Computed values

PBEsol+DMFT predicts that YMn2Pb2 (I4/mmm) (remark: not the ground state) has a maximum dynamically screened moment of a d shell in the paramagnetic state of 3.700 Bohr magnetons and a maximum instantaneous local moment of a d shell of 3.805 Bohr magnetons.

r²SCAN gives LuPt<sub>2</sub>B (P6<sub>2</sub>22) an occupation n_2p per B atom of 2.6 and a band center ε_2p − E<sub>F</sub> of occupied B states of -4.86 eV.

r2SCAN+rVV10 shifted to the HSE06 gap predicts that CdI (P-3m1) has a theoretical absorption onset energy minus bandgap of 0.08 eV, a direct absorption onset at α = 10 μm⁻¹ of 3.37 eV, a direct absorption coefficient at 589 nm of 0.00 per μm and a photovoltaic efficiency limit of a 0.5 μm film from direct optical transitions of 9.3 %.

GW (G0W0@r2SCAN) predicts that Bi<sub>3</sub>(TeO<sub>6</sub>)(BO<sub>3</sub>) (P6<sub>3</sub>) has a theoretical energy band gap of 4.5 eV.

GGA-PBEsol gives wurtzstannite Cu<sub>2</sub>HgGeS<sub>4</sub> an ω<sub>max</sub>(Γ) of the simulation cell of 380.0 cm⁻¹.

GGA-PBEsol predicts that Cu<sub>7</sub>PtAu (Imm2) ((100) plane strained biaxially by +2.4%) has a volume of 13 Å^3/atom.

r²SCAN predicts that Cr<sub>3</sub>MnAl<sub>2</sub> (P4mm) has a theoretical density of 5.37 g cm⁻³.

r2SCAN+rVV10 gives the (0001) surface of SnS<sub>2</sub> (R-3m) (outermost layer S, subsurface Sn) a cleavage energy per unit area of 17.6 meV Å⁻² and an isotropic surface stress f (tensile positive) of 0.1 N/m.